strained cells' levels (r2SCAN, without spin-orbit coupling) gives orthorhombic Mg4Te3Se (Pmm2) (temperature: 600, bands: hse06, carriers: holes, doping: 19) a valence-band deformation potential of 3.1 eV.

strained cells' levels (r2SCAN, without spin-orbit coupling) gives HgCd4S5 (R3m) a valence-band deformation potential of 2.2 eV.